Computed values

compound; symmetry; case; functional; remark; work function [eV]
Li6Pd5As; P2/m; (20-1) slab; r2SCAN meta-GGA; -; 4.08
Y2Fe2Si2C; C2/m; (100) slab, half a plane of C termination above Y; r2SCAN meta-GGA; -; 2.95
Mg2PtGa; P6_3/mmc; (10-10) slab; r2SCAN meta-GGA; -; 3.80
TiTc; Pm-3m; (110) surface; r2SCAN meta-GGA; -; 4.55
Ca2LaAg2Ge2; -; (11-20) film, about 11 Å thick (on the ordered crystal's own axes), with Au for the outermost Ag; vdW-DF-cx; -; 2.90
Zr8Tc; C2/m; (20-1) surface; r2SCAN meta-GGA; -; 3.83
V9Cu; Cmmm; (010) surface, 5.9 Å film; r2SCAN+rVV10; -; 4.80
MnNi4Ga3; R-3m; (0001) slab, half a plane of Ni termination above Ga; r2SCAN meta-GGA; -; 4.60
Ni3InN; Pm-3m; (111) surface, no spin; r2SCAN meta-GGA; -; 4.85
SbSe2; R-3m; two-dimensional structure, 4L; HSE06+D3(BJ); doubtful: the result may have an error that comes from the set-up or the analysis; 5.49
Gd2Cu2In; P4/mbm; (100) surface, ending in Gd over Cu; r2SCAN meta-GGA; -; 3.11
CaAg10Al2; Immm; (001) surface; r2SCAN meta-GGA; -; 3.87
Sc2SbI2; R-3m; (0001) surface; r2SCAN+D4; -; 3.78
CoNiSi4; P4/mmm; (001) slab, half a plane of Ni termination above 2 Si; r2SCAN meta-GGA; -; 4.58
Sc4SeS3; Cmmm; (010) surface, ending in Sc2SeS over Sc; r2SCAN meta-GGA; -; 2.93
Sc2PtZn; Fm-3m; (110) surface, ending in Sc2PtZn over Sc2PtZn; r2SCAN meta-GGA; -; 3.74
HfCu; P4/nmm; (102) slab; r2SCAN+rVV10; -; 4.20
Sc6NiTe2; P-62m; (11-20) surface, ending in Sc over 2 Sc and NiTe2; r2SCAN meta-GGA; -; 3.36
ScMoGe; Pnma; (210) slab; r2SCAN meta-GGA; -; 4.30
UCu4Al8; I4/mmm; (110) slab, 2 Cu termination above 2 Al; r2SCAN meta-GGA; -; 4.25
Ba2Ir2InSn3; Cm; (100) surface, ending in Ba over 2 Sn; r2SCAN meta-GGA; -; 2.01
FeRu3; P6_3/mmc; (10-10) slab; r2SCAN meta-GGA; -; 4.81
L21 Fe2VSn; -; (110) slab, Fe2VSn termination above Fe2VSn; r2SCAN meta-GGA; -; 4.53
Eu2BiS4; Pnma; (100) slab, Eu termination above S (out of BiS), S and BiS; r2SCAN meta-GGA; -; 4.07
OsO2Cl2; I4/mmm; sheet, 1 layer; HISS; doubtful: this k-mesh is coarse for a metal; 7.49
Ti6TaRu7; R-3; (14-50) slab; r2SCAN meta-GGA; -; 4.58
La2AlO4; I4/mmm; (001) slab; r2SCAN meta-GGA; -; 2.88
MgPd4Sn2; R-3m; (0001) surface, 7.2 Å film; HSE06 hybrid DFT; -; 4.34
HfTi3C2N2; P4mm; (110) slab, 10.9 Å thick film; r2SCAN+SOC; -; 3.23
TiTaNi2Si2; Amm2; (010) slab, 3.9 Å thick film; GGA-PBEsol; -; 4.59
La2NiBi; Pnma; (100) surface, ending in Bi over La and Ni; r2SCAN+rVV10; -; 3.54
A15 Nb3Ga; -; (110) slab, Nb termination above Nb and Nb; r2SCAN meta-GGA; -; 3.61